| Compound | Symmetry | Functional | Remark | Magnetic moment [μB per formula unit] |
|---|---|---|---|---|
| TaB17N18 | Cm | HSE06+D3 | - | 0.00 |
| monoclinic W2Cr2O9 | P21/c | r²SCAN | - | 0.00 |
| trigonal Mo2Ti2CN3 | P3m1 | GGA-PBE | doubtful; another spin order may be lower | 1.16 |
| CuMoO4-III | P-1 | DFT-LDA | not the ground state | 1.00 |
| cubic SnRh2Mg | Fm-3m | r²SCAN | - | 0.00 |
| rhombohedral Co15Zn8BiS32 | R-3m | r²SCAN | - | 0.00 |
| Heusler AlNi2Mn | - | vdW-DF2 | - | 3.99 |
| rock-salt EuSe | - | LAK | - | 7.0 |
| tetragonal V2RbS2O | P4/mmm | DFT-LDA | - | 0.00 |
| trigonal Cu2ZrAs2 | P-3m1 | r²SCAN | - | 0.00 |
| tetragonal SnRuSr2O6 | P4/mmm | GGA-PBEsol | doubtful; another spin order may be lower | 1.33 |
| orthorhombic Sn2NiK2O6 | C2221 | r²SCAN | another spin order may be lower | 2.00 |
| tetragonal GaMn6LuSi5 | P4mm | r²SCAN | - | 4.46 |
| rhombohedral Cu15Sr2Ba2 | R-3m | GGA-PBE | - | 0.00 |
| Ti2GaC | R-3m | GGA-PBEsol | - | 0.00 |
| cubic SnCuCoHf | F-43m | r²SCAN | - | 0.00 |
| cubic Au2MnMg | Fm-3m | r²SCAN+rVV10 | - | 4.31 |
| tetragonal AlZr6Ge | P4/mbm | r²SCAN | - | 0.00 |
| orthorhombic AlNa3As2 | Ibam | r²SCAN+rVV10 | - | 0.00 |
| rhombohedral Pt2KPo3 | R-3m | r²SCAN+rVV10 | - | 0.00 |
| PbBiInS3 | P3m1 | r²SCAN+rVV10 | - | 0.00 |
| tetragonal CdCuF4 | I4/mcm | r²SCAN | - | 0.00 |
| orthorhombic MnSeO4 | Cmcm | HSE | other calculations of this phase find no net moment | 5.00 |
| rhombohedral In4Hf2C5 | R-3m | r²SCAN | - | 0.00 |